Al₂PAs [R-3m]
functional: r²SCAN
cell volume V (hexagonal axes): 205.3 Å³
number of atoms in the cell: 12

CoCaRbCl₅ [C2/c]
functional: r2SCAN+U+rVV10
cell volume V: 934.1 Å³
number of atoms in the cell: 32

SrGeAs₂O₈ [C2/m]
functional: r²SCAN
cell volume V (24 atoms): 315.1 Å³

hR24-tungsten triboride
functional: TM
cell volume V (hexagonal axes): 218.0 Å³
number of atoms in the cell: 24

TlHS [Cmc2₁]
functional: HSE06+D3
cell volume V (Z = 4): 255.4 Å³

Rb₂Ca₂SbBi [P4mm]
functional: PBEsol
cell volume V (6 atoms): 243.7 Å³

Zr2NiZn [P4/mmm]
functional: mBEEF
cell volume V (Z = 1): 69.14 Å³
volume per atom: 17.28 Å³

Cu₂Ca₂SiGe [P-6m2]
functional: HSE06
remark: doubtful: it relaxed to a cell whose proportions differ from the given one's by over 8%
cell volume V (6 atoms): 125.9 Å³

CrSO₆ [P4/mmm]
functional: PBEsol
remark: doubtful
cell volume V: 84.05 Å³
number of formula units Z: 1

Ge₃Si₄C₅ [P3m1]
functional: MACE-MPA-0 (machine-learned potential)
cell volume V (12 atoms): 151.4 Å³
volume per atom: 12.61 Å³

titania [Pm-3m]
functional: r2SCAN+rVV10
cell volume V (Z = 13): 525.3 Å³

Cu₃Ta₅ [P4/mmm]
functional: PBEsol
cell volume V (Z = 1): 123.3 Å³

H₂MgO₂ [Cm]
functional: PBEsol
cell volume V (20 atoms): 154.1 Å³

Cu₂UGe₂ [I4/mmm]
functional: r²SCAN
cell volume V (10 atoms): 171.1 Å³

Pd₂Ra₃S [Cmmm]
functional: r²SCAN
cell volume V: 419.9 Å³
number of atoms in the cell: 12

FeTeO3F [P21/c]
functional: PBE+U
cell volume V: 332.9 Å³
number of formula units Z: 4